Simulation summary

Na4CuPd3O8 (No. 12) by r2SCAN+U => EFG V_zz (Cu) -7.38 ×10²¹ V/m², quadrupole asymmetry parameter for copper 0.24, magnitude of the Cu quadrupole coupling constant 39.3 MHz, highest Cu NQR frequency 19.8 MHz